WSiO5 [C2/c, #15] by DFT-r2SCAN → cell volume 352.2 Å³, number of formula units Z 4
Cr2GeN [P63/mmc] by MACE-MPA-0 (machine-learned potential) → volume of the unit cell 86.08 Å³, number of atoms in the cell 8
PtNi5 [P4/mmm, #123] by DFT-r2SCAN → volume of the conventional unit cell 68.89 Å³, number of formula units Z 1
Cd2Zn3Se4Te [Imm2, #44] by PET-OMAD-S+D3(BJ) (machine-learned potential) → unit cell volume (20 atoms) 496.5 Å³
TaNbCSe2 [P3m1, #156] by r2SCAN+rVV10 → cell volume V 86.60 Å³, number of atoms in the cell 5
In2GaTe4 [P3m1] by r2SCAN+D3(BJ) → cell volume V (Z = 1) 235.1 Å³
Mg4RhAg [P4/mmm] by PET-OMAD-S (machine-learned potential) → volume of the conventional unit cell (Z = 1) 106.3 Å³
Ca2HgZn2 [I4/mmm, #139] by DFT-r2SCAN → cell volume V (10 atoms) 249.7 Å³, volume per atom 24.97 Å³
Pt2Ag3 [R-3m, #166] by EAM (force field) → conventional cell volume (hexagonal axes, 15 atoms) 234.3 Å³, volume per atom 15.62 Å³
SrAgZn2Sn [Imm2] by r2SCAN+rVV10+SOC → unit-cell volume (Z = 2) 222.0 Å³
C6H8P2 [P21/c] by HSE06+D3 → volume of the conventional unit cell (32 atoms) 332.6 Å³
InTa3O9 [P21/m, #11] by DFT-r2SCAN → cell volume (Z = 2) 313.6 Å³